First-principles data

| Compound | Symmetry | Method | Band gap calculated with HISS [eV] | Theoretical HISS minimum direct gap minus fundamental gap [eV] |
|---|---|---|---|---|
| Be2Br4S2Si | Ibam | HISS | 5.14 | 0.38 |